Calculated properties

We ran HSE06 on ordered Ga0.25Al0.75As0.75Sb0.25 [Cm, monoclinic] (-1% biaxial strain in the (100) plane) and found that its distance from Al to its farthest first-shell neighbor is 2.642 angstrom and its strain perpendicular to the (100) plane is 0.493 %.